{"formula": "Pu2CeNaSe4", "sg": "P2/m", "xc": "r²SCAN+rVV10", "largest on-site spin moment (sphere-integrated) [μB]": 5.16}
{"formula": "Ge2OBr2", "sg": "C2/m", "xc": "r²SCAN+rVV10", "formation energy from the elements [eV atom⁻¹]": -0.80}
{"formula": "MnRb3Br7", "sg": "P4/mbm", "xc": "r²SCAN+U+rVV10", "electric field gradient V_zz at Mn [×10²¹ V/m²]": -1.52, "quadrupole asymmetry parameter for manganese": 0.24, "size of the Mn NMR quadrupolar coupling C_Q [MHz]": 12.2, "highest-frequency Mn NQR line [MHz]": 3.60}
{"formula": "BaCeCuSe2S", "sg": "Cmcm", "xc": "r²SCAN+rVV10 shifted to the HSE06 gap", "refractive index in the long-wavelength limit": 2.34, "high-frequency dielectric constant": 5.46, "refractive index n (λ = 589 nm)": 2.44, "birefringence in the long-wavelength limit": 0.065, "birefringence at a wavelength of 589 nm": 0.077, "lowest photon energy with direct absorption coefficient α_dir ≥ 1 μm⁻¹ [eV]": 3.02}
{"formula": "IrF3 (iridium trifluoride)", "sg": "Fd-3m", "xc": "DFT (r2SCAN)", "highest lattice vibrational frequency [cm⁻¹]": 609, "highest LO phonon frequency at Γ [cm⁻¹]": 606, "average phonon frequency ⟨ω⟩ [cm⁻¹]": 321, "Debye temperature θ_D from the average phonon frequency [K]": 615, "width of the largest phonon bandgap [cm⁻¹]": 67, "energy of zero-point lattice vibrations [meV per atom]": 59.6}
{"formula": "Mn2F7", "sg": "Cmmm", "xc": "r²SCAN+U", "highest magnetic moment on any atom [μB]": 3.08, "saturation magnetization [T]": 0.00, "energy by which FM order is favored over the best competing order [meV per magnetic atom]": -5}
{"formula": "Bi2PdCa6", "case": "(10-10) film, approximately 7 Å thick, indexed in the ordered unit cell, with Mg on the outermost Ca sites", "xc": "DFT (r2SCAN)", "density of states within about 0.2 eV of the Fermi energy [states/eV per atom]": 0.597}
{"formula": "Rh2MnS4", "sg": "I4_1/amd", "case": "Pt dopant on a Rh site, 1/8 substitution", "xc": "DFT (r2SCAN)", "substitution energy E_sub [eV]": 1.06}
{"formula": "amorphous Si5As2Te3", "xc": "r²SCAN+rVV10", "remark": "a learned potential made the glass; its conductivities tend to be high", "amorphous limit of thermal conductivity (Cahill–Pohl) at room temperature [W/(m K)]": 0.43, "Cahill–Pohl κ_min(T → ∞) [W/(m K)]": 0.45, "longitudinal acoustic velocity [km/s]": 3.44, "shear wave velocity [km/s]": 1.99}
{"formula": "C4H4N4O2Zn", "sg": "P2_1/c", "xc": "hybrid DFT (HSE06)", "calculated direct band gap [eV]": 6.68, "calculated SOC-corrected band gap [eV]": 6.61}
{"formula": "ZnSe2O5 (zinc diselenite)", "sg": "Pbcn", "case": "Cl dopant on an O site, 4c lattice site at (0, 0.43, 0.25) in reduced coordinates", "xc": "r²SCAN with HSE06 band edges", "remark": "further charges may be stable", "(−1/+1) defect level above the top of the valence band [eV]": 2.48, "(−1/+1) defect level below the bottom of the conduction band [eV]": 1.92}
{"formula": "ZnCs2Si", "sg": "Cmcm", "xc": "PET-MAD-S 1.6 (machine-learned potential)", "formation energy from the elements [eV atom⁻¹]": -0.08}